First-principles data

Calculations on tetragonal PdPt4Cu4 (space group I4/mmm) with r²SCAN yield a L* value of 84, a redness (a*) of 3, a b* of 6 and a metric chroma C*_ab of 7.

With r²SCAN, we obtain for Pd17Se15 (space group Pm-3m) (at 600 K) a 100 × F_cubic/F_harmonic at classical thermal displacements of 29, a four-phonon scattering as a percentage of all scattering of heat-carrying phonons of 21 and a percentage of κ_lat carried by phonon coherences of 42.

Calculations on orthorhombic Pr2Zn3Ge6 (space group Cmcm) with r²SCAN yield a DOS at E_F of 0.20 per eV per atom.

With r²SCAN, we obtain for orthorhombic Pt3Ge2 (space group Pnma) an interband contribution to ε_2 at 3 eV of 14 and an interband contribution to ε_2 at 5 eV of 9.5.

With r²SCAN, we obtain for cubic TaAl12 (space group Im-3) a DOS at E_F of 0.56 per eV per atom.

Calculations on Ga3BN2P2 (space group P-4m2) with rSCAN yield a theoretical lowest direct band-gap energy E_dir of 0.605 eV.

Calculations on hexagonal CaGd3LuSi3O13 (space group P6_3) with r2SCAN+U ΔSCF, scaled to measurement yield a position of the lowest-energy 4f-5d absorption band of trivalent cerium of 3.82 eV.

With r²SCAN, we obtain for orthorhombic Ag4Al3 (space group Immm) (remark: metallic, and in good metals electrons carry most of the heat) a B/G ratio of 2.80, a longitudinal speed of sound of 4.59 km/s, a v_t of 2.26 km/s, an average acoustic velocity of 2.53 km/s, a Debye characteristic temperature of 297 K and a minimum lattice thermal conductivity κ_min of 0.79 W/(m·K).

Calculations on tetragonal AlB3N4 (space group P-4m2) (+3.6% biaxial strain in the (001) plane, other dimensions held) with CHGNet 0.3.0 (machine-learned potential) yield a strain energy of 31.13 meV atom⁻¹ and an average in-plane normal stress (+ tensile, − compressive) of 19.50 GPa.

Calculations on Co(0001) on VN(001) (rock salt structure) with r2SCAN+rVV10 yield an interfacial work of separation of 2.50 J/m^2, a work of adhesion (capped at twice the metal surface energy) of 2.50 J/m^2, a Young–Dupré contact angle of 91 degrees and a vertical distance across the interface of 1.94 Å.

With r²SCAN, we obtain for tetragonal FePd3Pt12 (space group P4/mmm) a saturation magnetic polarisation J_s of 0.36 T and a degree of spin polarisation at the Fermi energy of -25 %.

Calculations on La on Ti's site in rhombohedral BaTiO3 (space group R3m) with r2SCAN with HSE06 band edges (remark: further charges may be stable) yield a ZPL energy for electron capture by the 0 charge state of 3.41 eV, an E_rel (e⁻ capture at q = 0) of 1.18 eV, a mean phonon energy ħω for electron capture at q = 0 of 52 meV, a lower bound to the Huang-Rhys S factor for electron capture at a centre in charge state 0 of 22.8, a classical electron capture barrier for charge state 0 of 1.05 eV and a luminescence peak if a centre of charge 0 captures an electron radiatively of 2.23 eV.

Calculations on monoclinic Li3TmBi2Se6 (space group C2/m) with r²SCAN yield a splitting of the top two valence bands of 0.52 eV.

Calculations on rhombohedral Lu2NiGeO6 (space group R-3) with HSE yield a theoretical smallest direct gap of 5.25 eV.

With GGA-PBEsol, we obtain for rhombohedral CsBrF2 (space group R-3m) (+0.75% biaxial strain in the (0001) plane) a lowest zone-center optical phonon frequency (negative if imaginary) of 60.34 cm⁻¹, a mean high-frequency relative permittivity of 2.738, a n_∞ (orientational average) of 1.655 and a refractive index difference n_e − n_o of 0.230.

With r²SCAN, we obtain for MnAu3Al2 (space group Cmmm) a total magnetic moment per atom of 0.00 μ_B/atom.

With HSE, we obtain for rhombohedral KAu3S2 (space group R-3m) a theoretical bandgap of 0.00 eV.

With r²SCAN, we obtain for tetragonal Ni5Pt (space group P4/mmm) a plasma energy of 6.80 eV, an RMS Fermi velocity of 3.97 ×10⁵ m/s, a product of electrical resistivity ρ and carrier mean free path λ of 5.52 ×10⁻¹⁶ Ω m², a lowest free-carrier plasma energy of 6.12 eV, a largest principal value of ω_p of 7.11 eV and a ρλ product along the best axis of 4.92 ×10⁻¹⁶ Ω m².

With HSE, we obtain for SnGe2Si2 (space group P-1) a theoretical maximum gap around the Fermi energy of 0.769 eV and a theoretical electronic gap between occupied and empty levels of 0.769 eV.

Calculations on tetragonal LiGdCl4 (space group I4_1/a) with r2SCAN+rVV10 yield a modulus of rigidity of 11 GPa and a modulus of elasticity in tension of 32 GPa.

Calculations on orthorhombic CaTi2O4 (space group Cmcm) with r2SCAN+U yield an EFG tensor eigenvalue V_zz for Ca of 2.16 ×10²¹ V/m², a (V_xx − V_yy)/V_zz at the Ca site of 0.46, a Ca quadrupolar coupling constant C_Q (absolute value) of 2.13 MHz, a highest nuclear quadrupole resonance frequency of calcium of 0.448 MHz, an EFG tensor eigenvalue V_zz for Ti of 1.26 ×10²¹ V/m² and a (V_xx − V_yy)/V_zz at the Ti site of 0.05.

With r²SCAN, we obtain for orthorhombic Ho3Cu4Si4 (space group Immm) (remark: 4f levels left out) a theoretical bandgap of 0.00 eV.

Calculations on orthorhombic Sr5Sb4 (space group Cmce) with r2SCAN+rVV10 shifted to the HSE06 gap yield an index of refraction for a-polarized light (589 nm) of 3.60, a refractive index n_b at 589 nm of 3.55 and a refractive index along the c axis at 589 nm of 3.68.

Calculations on tetragonal NpSn3 (space group P4/mmm) with MS1 yield a total magnetic moment per atom of 0.00 μ_B/atom.

Calculations on tetragonal TaPt4Zn3 (space group P4/mmm) with r²SCAN yield an EFG tensor eigenvalue V_zz for Ta of 2.12 ×10²¹ V/m², a (V_xx − V_yy)/V_zz at the Ta site of 0.00, a Ta quadrupolar coupling constant C_Q (absolute value) of 163 MHz and a highest nuclear quadrupole resonance frequency of tantalum of 34.8 MHz.

With HSE06 with spin–orbit coupling, we obtain for hole-type charge carriers in monoclinic Mg3HfTi2N6 (space group C2/m) a thermopower S with 1e+18 carriers/cm³ at 300 K of 478 μV/K, a thermopower S with 1e+19 carriers/cm³ at 300 K of 288 μV/K, a thermopower S with 1e+20 carriers/cm³ at 300 K of 132 μV/K and a thermopower S with 1e+21 carriers/cm³ at 300 K of 62 μV/K.

Calculations on monoclinic PbTe5O11 (space group C2/c) with r²SCAN yield an EFG tensor eigenvalue V_zz for Pb of 12.0 ×10²¹ V/m² and a (V_xx − V_yy)/V_zz at the Pb site of 0.44.

Calculations on Fe7Al (space group I4/mmm) (+3.6% biaxial strain in the (001) plane, other dimensions held) with r²SCAN yield a total magnetic moment per atom of 2.29 μ_B/atom.

Calculations on rhombohedral LiAlW4Si7N16 (space group R3m) (temperature: 300) with Boltzmann equation in PET-MAD, on a structure that the potential relaxed and DFT didn't yield an orientationally averaged κ_ph at T = 300 K from the BTE with MLIP force constants of 87.00 W/(m·K), a lattice thermal conductivity (LTC) along the highest-LTC direction, MLFF-based BTE, 300 K of 128.80 W/(m·K), a LTC in the most thermally resistive direction at 300 K from the phonon Boltzmann equation with MLIP force constants of 3.42 W/(m·K), a MLIP-based Boltzmann-transport lattice thermal conductivity anisotropy (highest/lowest direction) at 300 K of 37.66, a κ_L,avg (300 K, isotopically pure, BTE, MLIP) of 93.10 W/(m·K) and a MLIP-BTE average phonon linewidth normalized by frequency at 300 K of 0.57 %.

With r²SCAN, we obtain for Ru3Ti in contact with a-SiO2 (remark: a learned potential made the glass) an effective metal work function of 4.226 eV and a metal work function after separation from the dielectric of 4.103 eV.

With HSE, we obtain for a vacancy of O next to a vacancy of Y in cubic Y2O3 (space group Ia-3) (remark: the host may rearrange around v_O–v_Y(+2)) an E_b for (Vac_{O}–Vac_{Y})[+2] formed from Vac_{O}[+2] + Vac_{Y}[0] (isolated defects minus complex) of 1.56 eV.

Calculations on monoclinic ScGaO3 (space group C2/m) with PBE0 yield a theoretical smallest direct gap of 6.06 eV and a crystallographic density D_x of 4.59 g/cm³.